Computed values

orthorhombic FeCoGe4(111) slab (Cmmm), terminated by 2 Ge over FeCo by r2SCAN → surface energy σ 1.16 J m-2
TiRhPdCu (Pmmm) by r2SCAN → Ti 3d orbital occupancy per atom 2.8, mean energy of the filled titanium 3d states measured from the Fermi level -3.15 eV, Rh 4d orbital occupancy per atom 8.4, mean energy of the filled rhodium 4d states measured from the Fermi level -3.19 eV, Pd 4d orbital occupancy per atom 9.3, mean energy of the filled palladium 4d states measured from the Fermi level -4.10 eV
K2TlAl3F12 (R-3m) by r²SCAN shifted to the HSE06 gap → n(0) 1.46, ε_inf 2.14, real part of the complex refractive index at 589 nm 1.47, long-wavelength birefringence 0.004, birefringence Δn at 589 nm 0.004, Abbe value 59
MgCdGe2P3As (P1) by SevenNet-l3i5+D3(BJ) (machine-learned potential) → VRH shear modulus G 22.83 GPa, VRH-averaged elastic modulus E 61.61 GPa, max. Γ phonon freq. (computed cell) 363.7 cm-1, excess enthalpy over a mechanical mixture of C2 Cd2Ge2P3As and C2 Mg2Ge2P3As 0.686 meV per atom, Poisson's ratio from the Hill-averaged bulk and shear moduli 0.349, longitudinal wave speed c_L in a polycrystal 4.896 km/s